Calculated properties

Compound	Symmetry	Case	Method	Remark	Result
SeF	No. 1	-	r²SCAN+rVV10 shifted to the HSE06 gap	-	computed energy difference ΔE (absorption onset minus band gap) 0.34 eV; direct optical absorption onset E_onset at 10 μm⁻¹ 3.12 eV; α_dir(589 nm) 0.00 per μm; ideal PCE at 0.5 μm absorber thickness (direct transitions only) 16.0 %
SnCdO3	No. 167	-	MACE-MPA-0 (machine-learned potential)	-	E_f -1.55 eV atom⁻¹
Pd6Ba12Sb	No. 204	-	r2SCAN	-	density of states at the Fermi energy including spin-orbit interaction 0.63 per eV per atom
ordered Ba0.25Sr0.75O	No. 65	-	r2SCAN	-	E_f -2.90 eV atom⁻¹
Zr2O(PO4)2	Cmce	(201) surface, ending in O (out of ZrO) over 2 O, OP, Zr (out of ZrO) and O	r2SCAN	-	energy of filled surface states above the top of the valence band 1.32 eV; mean tensile surface stress (τ11 + τ22)/2 1.2 N/m
Sr6S5Se	No. 12	biaxially strained by +0.75% in the (001) plane	HSE06	-	computed band gap Eg 3.36 eV
Zn2CuCa2P3(0001)	No. 194	Zn termination above P, from the bulk band edges	HSE06	-	surface electron affinity 3.12 eV
FeKAs2O7	No. 2	-	r²SCAN+U	-	effective mass of holes at 11° to the ac-plane normal 14 m₀; effective hole mass along a direction tilted 17° from the normal to the a–b plane 16 m₀; hole eff. mass (16° from a) 35 m₀
Al16Co3Y4	No. 123	-	r2SCAN	-	bulk elastic modulus 98 GPa
Hf2Ba3O7	No. 139	-	r2SCAN	-	mh (∥ ab) 4.8 m₀; mh* (∥ c) 1.5 m₀
cubic NdSe (100) covered by monoclinic Hf2Te (001)	-	-	r²SCAN+rVV10	-	ideal work of separation 0.95 J/m²; shortest distance across the interface 2.93 Å; contact potential difference Φ(Hf2Te) − Φ(NdSe) 0.97 eV
BeSnF4	P21/m	-	r²SCAN+rVV10	-	electric field gradient (EFG) Vzz at beryllium nuclei 0.112 ×10²¹ V/m²; Be-site field-gradient asymmetry parameter 0.10; magnitude of the Be quadrupole coupling constant 0.144 MHz; highest ν_NQR(Be) 0.072 MHz; electric field gradient (EFG) Vzz at tin nuclei -17.7 ×10²¹ V/m²; Sn-site field-gradient asymmetry parameter 0.12
AgCu2MgO10Se2	No. 1	-	r²SCAN+U	-	maximum spin moment within an atomic sphere 0.68 Bohr magnetons; altermagnetic stabilisation energy, min E_other − min EAM -90 meV per magnetic atom
Fm-3m MgS(100) on C2/m ZnV2O6(201)	-	-	r²SCAN+rVV10 with HSE06 band edges	-	valence band offset ΔEv (positive if lower in ZnV2O6) 2.73 eV; conduction band offset ΔEc (positive if lower in ZnV2O6) 2.98 eV
CaGeP2O8	No. 15	-	r²SCAN + SOC	-	energy separation of the spin-split valence bands 0.00 meV; α (VB spin splitting) 0.00 eV Å; CB spin splitting 0.00 meV; conduction band spin splitting parameter αc 0.00 eV Å
stillwellite-type SrBPO5	-	-	r2SCAN	-	magnitude of the B quadrupole coupling constant 0.853 MHz; highest ν_NQR(B) 0.482 MHz; electric field gradient (EFG) Vzz at phosphorus nuclei 5.32 ×10²¹ V/m²; P-site field-gradient asymmetry parameter 0.93
ordered Mg0.25Zn0.75Se0.75Te0.25	No. 156	-	PBEsol	-	lowest optical-branch frequency at the BZ center (negative for an imaginary mode) 37.41 1/cm; average lattice thermal conductivity at 300 K 8.917 W/(m·K); lattice thermal conductivity perpendicular to the c axis at 300 K 10.07 W/(m·K); c-axis component of the lattice thermal conductivity tensor at 300 K 6.614 W/(m·K); mean κ_lat of the monoisotopic crystal at T = 300 K 9.309 W/(m·K)
PbK2O3	No. 193	-	r2SCAN	-	nearest-neighbour Pb–O distance 2.24 Å; nearest-neighbour K–O distance 2.60 Å
YLa3O6	No. 206	Y-on-La antisite defect, optimal growth conditions for forming the defect	r²SCAN with HSE06 band edges	-	formation energy for EF in the middle of the band gap 0.14 eV
CsKTe3	Cmc21	-	LDA	doubtful: it includes the strain energy of another functional's geometry	E_f -0.69 eV atom⁻¹
Y0.8Zr0.2O1.6/GaSb interface	-	-	dielectric-dependent PBE0	a learned potential made the glass; this method failed its lab check	computed insulator bandgap Eg 5.606 eV
Ag2SrBr4	No. 12	-	r²SCAN+rVV10	-	me* 0.36 m₀
AgY3O6	No. 2	-	r2SCAN	-	F_vib(50 K) 60 meV/atom; F_vib(100 K) 58 meV/atom; F_vib(200 K) 49 meV/atom; F_vib(298 K) 32 meV/atom; F_vib(600 K) -59 meV/atom; F_vib(1000 K) -235 meV/atom
Al2HfO5	Cmcm	-	r2SCAN	-	energy above the hull (EAH) 96 meV/atom; energy of cohesion 6.87 eV atom⁻¹; ρ_calc 5.87 g cm⁻³; spin-orbit-corrected formation energy per atom -3.396 eV atom⁻¹